orthorhombic BaSn2S5 [Pccn] by RPBE → unit-cell volume (Z = 4) 919.4 Å³
monoclinic ordered Rb0.75Na0.25Si [P21/c] by r²SCAN → volume of the conventional unit cell (32 atoms) 1068 Å³, volume per atom 33.38 Å³
rhombohedral Hg4Cd3Se2Te5 [R3m] by Stillinger-Weber (force field) → unit-cell volume (hexagonal axes) 1346 Å³, number of formula units Z 3
cubic Ca2AuSb [Fm-3m] by r²SCAN → cell volume 421.9 Å³, number of formula units Z 4, volume per atom 26.37 Å³
tetragonal La2TiAlS6 [P4/mmm] by GGA-PBE → unit-cell volume 207.7 Å³, number of formula units Z 1
tetragonal GdTl4SbTe2 [I4/mcm] by r²SCAN → unit cell volume (32 atoms) 1020 Å³
hexagonal Na4Mg2Sn6B9N9Se16 [P-6m2] by r²SCAN+rVV10 → volume of the conventional unit cell (46 atoms) 918.6 Å³
rhombohedral GaAlPSb [R3m] by GGA-PBEsol → unit cell volume (hexagonal axes) 294.5 Å³, number of formula units Z 3
tetragonal ordered PbS0.5Se0.5 [P4/mmm] by LDA → unit cell volume (4 atoms) 103.3 Å³, volume per atom 25.82 Å³
tetragonal Ba3ZrTi2O9 [P4mm] by PET-OMAD-S (machine-learned potential) → unit cell volume (Z = 1) 199.6 Å³, volume per atom 13.31 Å³
tetragonal AgAuIn2Te4 [I-42m] by PET-OMat-S+D3(BJ) (machine-learned potential) → volume of the unit cell 531.7 Å³, number of atoms in the cell 16
trigonal ordered HfSe1.75Te0.25 [P3m1] by LDA → cell volume V 285.5 Å³, number of atoms in the cell 12, volume per atom 23.80 Å³
V3CP [Cmcm] by r²SCAN → volume of the conventional unit cell (Z = 4) 223.6 Å³, volume per atom 11.18 Å³
β-cesium lead bromide by PET-MAD-S 1.6 (machine-learned potential) → cell volume V (10 atoms) 406.6 Å³, volume per atom 40.66 Å³
rhombohedral ordered In0.5Ga0.5Se [R3m] by PET-MAD-S 1.6+D3(BJ) (machine-learned potential) → unit-cell volume (hexagonal axes) 320.6 Å³, number of atoms in the cell 12
alphaII-vanadyl phosphate by r²SCAN → cell volume (Z = 2) 159.5 Å³, volume per atom 11.39 Å³
rhombohedral ThPa3O8 [R-3m] by r²SCAN → unit cell volume (hexagonal axes, Z = 3) 500.0 Å³, volume per atom 13.89 Å³
tetragonal Sb2S2Te [I4/mmm] by r²SCAN → unit cell volume 256.8 Å³, number of formula units Z 2, volume per atom 25.68 Å³
cubic scandium monoxide [Fm-3m] by r²SCAN → conventional cell volume 87.76 Å³, number of formula units Z 4
M'-yttrium tantalate [P2/c] by MACE-MPA-0 (machine-learned potential) → unit cell volume 152.8 Å³, number of formula units Z 2
rhombohedral Mg2OsCu3 [R-3m] by r²SCAN → unit cell volume (hexagonal axes) 261.7 Å³, number of formula units Z 3, volume per atom 14.54 Å³
Sc2InAl2N5 [Imm2] by LDA → volume of the unit cell 203.4 Å³, number of atoms in the cell 20
monoclinic Sn8Ge3Si5 [Pm] by PET-OMAD-S (machine-learned potential) → conventional cell volume 433.6 Å³, number of formula units Z 1
rhombohedral CaAg4Sb2 [R-3m] by HSE → cell volume (hexagonal axes, Z = 3) 474.7 Å³
monoclinic Mo3MnAl2C2 [Cm] by PET-OMat-S (machine-learned potential) → conventional cell volume (16 atoms) 204.8 Å³
beta-tin selenide by rev-vdW-DF2 → unit-cell volume (Z = 4) 214.3 Å³
rhombohedral LaPt4AuGa2 [R-3m] by r²SCAN → unit cell volume (hexagonal axes, Z = 3) 446.1 Å³
tetragonal Nb2MoZn [P4/mmm] by r²SCAN → unit cell volume 65.60 Å³, number of atoms in the cell 4
monoclinic K2Be2F7 [C2/m] by r²SCAN → cell volume 299.4 Å³, number of atoms in the cell 22, volume per atom 13.61 Å³
monoclinic Bi2Sb2Se3STe2 [Pm] by PBE+D3(BJ) → unit cell volume (10 atoms) 285.1 Å³, volume per atom 28.51 Å³
hexagonal K2CdZnSb2 [P-6m2] by PET-MAD-S 1.6 (machine-learned potential) → unit cell volume 196.7 Å³, number of formula units Z 1
orthorhombic holmium cobaltite [Pnma] by PBE+D3 → volume of the conventional unit cell 203.8 Å³, number of atoms in the cell 20, volume per atom 10.19 Å³